Simulation summary

TiNb3CN3 [R3m], -1.5% biaxial strain in the (10-10) plane by rev-vdW-DF2 -> electronic density of states near the Fermi level (within about 0.2 eV) 0.355 states/eV per atom
Ti5Pt [Cmmm] by WC -> electronic density of states near the Fermi level (within about 0.2 eV) 1.303 states/eV per atom
cubic BaWF<sub>6</sub> [Fm-3m, cubic], [001] axis strained uniaxially by +1% by vdW-DF3-opt1 (remark: doubtful: the average over energy may be far from the value at the Fermi level itself, and can even change the other way) -> electronic density of states near the Fermi level (within about 0.2 eV) 1.940 states/eV per atom
trigonal HfMoS<sub>3</sub>Te [P3m1, trigonal], under an applied pressure of 4 GPa by optB88-vdW -> electronic density of states near the Fermi level (within about 0.2 eV) 0.666 states/eV per atom
Cu2NiSn [R3m] by MS1 -> electronic density of states near the Fermi level (within about 0.2 eV) 0.414 states/eV per atom
Mg<sub>6</sub>MnGa<sub>2</sub>, thin film exposing the (10-10) face, ca. 14 Å thick, in the ordered crystal's own setting, outermost Ga sites occupied by In by HSE12s -> electronic density of states near the Fermi level (within about 0.2 eV) 0.384 states/eV per atom, DOS spin polarization near E<sub>F</sub> 1.44 %, largest on-site spin moment 4.526 Bohr magnetons
tetragonal Zn<sub>3</sub>GaO<sub>4</sub> [I-42m, tetragonal] by DFT (PBEsol) -> electronic density of states near the Fermi level (within about 0.2 eV) 0.102 states/eV per atom
B2 CoGa [Pm-3m, cubic] by DFT (r2SCAN) -> electronic density of states near the Fermi level (within about 0.2 eV) 0.631 states/eV per atom, average electron speed at the Fermi level 2.635 10⁵ m/s, Hill shear modulus 82.92 GPa, E<sub>VRH</sub> 218.7 GPa, elastic stiffness coefficient c<sub>11</sub> 261.5 GPa, elastic stiffness coefficient c<sub>12</sub> 171.4 GPa
tetragonal ZrPd [P4/nmm, tetragonal], lattice parameters set to NbPd values by DFT (r2SCAN) -> electronic density of states near the Fermi level (within about 0.2 eV) 0.720 states/eV per atom, Hill shear modulus 62.22 GPa, E<sub>VRH</sub> 169.9 GPa, elastic stiffness coefficient c<sub>11</sub> 245.9 GPa, elastic stiffness coefficient c<sub>12</sub> 210.9 GPa, elastic stiffness coefficient c<sub>13</sub> 167.8 GPa
cubic TiRuNiAl [F-43m, cubic] by DFT (r2SCAN) -> electronic density of states near the Fermi level (within about 0.2 eV) 0.720 states/eV per atom, average electron speed at the Fermi level 3.359 10⁵ m/s, ħω_p (directional average) 4.288 eV, orientation-averaged ρλ product 9.752 10⁻¹⁶ Ω m²
rhombohedral Zr<sub>6</sub>GaN [R-3, rhombohedral] by SCAN+rVV10 -> electronic density of states near the Fermi level (within about 0.2 eV) 0.852 states/eV per atom
monoclinic Hf<sub>2</sub>IrPd (001) surface [C2/m, monoclinic], 6.6 Å thick film by DFT (r2SCAN) -> electronic density of states near the Fermi level (within about 0.2 eV) 0.854 states/eV per atom
tetragonal Zr<sub>4</sub>AgZn [P4/mmm, tetragonal] by DFT-LDA -> electronic density of states near the Fermi level (within about 0.2 eV) 0.865 states/eV per atom
Hf2MoIn [P4/mmm], (110) surface, 4.8 Å film by DFT (PBEsol) -> electronic density of states near the Fermi level (within about 0.2 eV) 1.123 states/eV per atom
tetragonal CaFe<sub>2</sub>Si<sub>2</sub> [I4/mmm, tetragonal], [100] axis strained uniaxially by -1% by DFT (PBEsol) -> electronic density of states near the Fermi level (within about 0.2 eV) 0.820 states/eV per atom, DOS spin polarization near E<sub>F</sub> -44.53 %, largest on-site spin moment 0.765 Bohr magnetons, E<sub>strained</sub> − E<sub>unstrained</sub> 0.744 meV atom⁻¹, σ<sub>uniaxial</sub> (tensile > 0) -1.569 GPa
cubic La<sub>2</sub>AgSi [Fm-3m, cubic] by DFT (PBEsol) -> electronic density of states near the Fermi level (within about 0.2 eV) 0.935 states/eV per atom, average electron speed at the Fermi level 2.441 10⁵ m/s, Hill shear modulus 20.10 GPa, E<sub>VRH</sub> 54.64 GPa, elastic stiffness coefficient c<sub>11</sub> 81.43 GPa, elastic stiffness coefficient c<sub>12</sub> 56.34 GPa
cubic CuAuAgIn [F-43m, cubic], lattice parameters set to PdAuAgIn values by BLYP -> electronic density of states near the Fermi level (within about 0.2 eV) 0.308 states/eV per atom, average electron speed at the Fermi level 11.78 10⁵ m/s
Nb-V-Pt compound NbVPt8 [Cmmm] by WC -> electronic density of states near the Fermi level (within about 0.2 eV) 1.028 states/eV per atom
tetragonal Sc<sub>5</sub>ZrRh<sub>4</sub> (110) surface [P4/mmm, tetragonal], 4.5 Å thick film by hybrid DFT (HSE06) -> electronic density of states near the Fermi level (within about 0.2 eV) 0.401 states/eV per atom
orthorhombic AlBNP [Pmm2, orthorhombic], -3% biaxial strain in (010), no Poisson relaxation by r²SCAN-L -> electronic density of states near the Fermi level (within about 0.2 eV) 0.146 states/eV per atom, E<sub>strained</sub> − E<sub>unstrained</sub> 24.19 meV atom⁻¹, average in-plane stress (tensile positive) -11.99 GPa
orthorhombic TiIr<sub>5</sub> [Cmmm, orthorhombic] by MN12-L -> electronic density of states near the Fermi level (within about 0.2 eV) 0.743 states/eV per atom
hexagonal Mg<sub>3</sub>La<sub>3</sub>Pd<sub>2</sub>In (10-10) surface [P-62m, hexagonal], 13.0 Å thick film by DFT (r2SCAN) -> electronic density of states near the Fermi level (within about 0.2 eV) 0.801 states/eV per atom
cubic PdAl<sub>2</sub> [Fm-3m, cubic] by hybrid DFT (HSE06) -> electronic density of states near the Fermi level (within about 0.2 eV) 0.328 states/eV per atom, average electron speed at the Fermi level 12.53 10⁵ m/s
tetragonal ScRhPt2 [P4/mmm], uniaxial strain ∥ [100]: +2%, transverse dimensions constant by revTPSS -> electronic density of states near the Fermi level (within about 0.2 eV) 0.831 states/eV per atom, average electron speed at the Fermi level 4.246 10⁵ m/s, E<sub>strained</sub> − E<sub>unstrained</sub> 5.560 meV atom⁻¹, σ<sub>uniaxial</sub> (tensile > 0) 6.291 GPa